First-principles data

r2SCAN with HSE06 band edges run on Zn4B6O13 in I-43m, O vacancy, site 24g at 0.14 0.14 0.42 (remark: further charges may be stable) finished: E(+2/0) - E_VBM = 3.63 eV, E_CBM - E(+2/0) = 1.84 eV
r2SCAN with HSE06 band edges run on O6 Si2 Ti1 in C2/c, Ti vacancy, defect formation energy minimized over growth conditions (remark: further charges may be stable) finished: ΔEf(q = +1) with the Fermi energy at the VBM = 5.96 eV, ΔEf(q = 0) with the Fermi energy at the VBM = 7.37 eV, ΔEf(q = -1) with the Fermi energy at the VBM = 8.62 eV, ΔEf(q = -2) with the Fermi energy at the VBM = 12.22 eV, ΔEf(q = -3) with the Fermi energy at the VBM = 15.96 eV